Simulation summary

At the DFT (r2SCAN) level, hexagonal TbPtIn (P-62m) shows a temperature coefficient of resistivity at 300 K of 0.34 % per K, a specific electrical resistance at 77 K of 10 micro-ohm cm, a ρ_wire (8 nm, 300 K, best of three axes) of 35 micro-ohm cm, a current-weighted average electron MFP ⟨ℓ⟩ at 300 K of 4.4 nm, a Drude momentum relaxation time at 300 K of 6.8 fs and a κel at 300 K from the Wiedemann–Franz relation of 15 W/(m K).
At the r2SCAN with HSE06 band edges level, a Cr/Ge(111) stack shows an electron barrier height of 0.56 eV and a hole barrier height of 0.10 eV.
At the DFT (r2SCAN) level, orthorhombic SmCrS3 (Pnma) shows a Neel point ignoring 4f magnetism of 140 K, a magnetic ordering temperature in the mean-field approximation with 4f moments omitted of 261 K, an energy width of the spin-wave spectrum of 61 meV and a lowest magnon propagation speed of 7.3 km/s.
According to DFT (r2SCAN), trigonal Y2PdPt3In2 (P3m1) has a width of the hyperbolic frequency range of 0.00 eV and an absorptive part ε2 of the interband dielectric function averaged from 800 to 2500 nm of 36.
At the rev-vdW-DF2 level, WRu4Ga3 (R-3m) shows an average volume per atom of 14.0 Å³/atom.
According to DFT (r2SCAN), orthorhombic ScRu2Al (Imm2) has a ratio of absorption cross-section to particle volume for a small sphere suspended in water at wavelengths of 400 to 700 nm of 11 μm²/μm³ and a ratio of absorption cross-section to particle volume for a small sphere suspended in water at wavelengths of 700 to 1350 nm of 3.5 μm²/μm³.
According to hybrid DFT (HSE06), cubic Rb4NaMg3F12 (Im-3m) has a calculated Eg of 0.00 eV.
At the DFT-LDA level, orthorhombic CBrN (Pmmn) (at 4 GPa) shows a lowest ω_opt(Γ) (< 0 if imaginary) of 97.72 cm-1.
At the hybrid DFT (HSE06) level, monoclinic BaNbO2(AsO4) (P21/c) shows an electronic part of the relative permittivity (εel) of 3.21, a refraction index of 1.79, a birefringence Δn of 0.090, a R (below Eg) of 0.080 and an electronic contribution to the polarizability of 14.2 Å³ per formula unit.
At the hybrid DFT (HSE06) level, hexagonal TaNb5N6 (P-62m) shows a DOS near EF (about ±0.4 eV) of 0.144 states/eV per atom.
At the r2SCAN with HSE06 band edges level, Cd on the Rb site (CdRb) in rhombohedral Rb2Cd(SeO3)2 (R-3m) shows a transition level ε(+/0) measured from the VBM of 2.91 eV, a transition level ε(+/0) measured down from the CBM of 2.54 eV, a transition level ε(0/-) measured from the VBM of 3.38 eV and a transition level ε(0/-) measured down from the CBM of 2.06 eV.
At the HSE06+D3 level, Ca2Al2Se5 (P-3m1) (+0.5% biaxial strain in the (0001) plane) shows a lowest ω_opt(Γ) (< 0 if imaginary) of 35.74 cm-1.
At the DFT (r2SCAN) level, tetragonal Bi14WO24 (I4/m) shows a 6s orbital population per Bi atom (occupied states) of 1.7, a Bi 6s-band center vs. EF (occupied states) of -8.06 eV, a 6p orbital population per Bi atom (occupied states) of 1.4, a Bi 6p-band center vs. EF (occupied states) of -3.40 eV, a 5d orbital population per W atom (occupied states) of 3.4 and a W 5d-band center vs. EF (occupied states) of -3.62 eV.
At the DFT (r2SCAN) level, Y4In3Ga (P4/mmm) shows a ρλ along the worst axis of 32.5 ×10⁻¹⁶ Ω m².
According to DFT (r2SCAN), Mg3Ir3CuGa2 (P-62m) has a ρλ along the worst axis of 15.6 ×10⁻¹⁶ Ω m².
At the DFT (r2SCAN) level, the (100) surface of K3La(AsO4)2 (P21) (ending in K over O) shows an isotropic part of the surface stress tensor (positive for tension) of 0.2 N/m.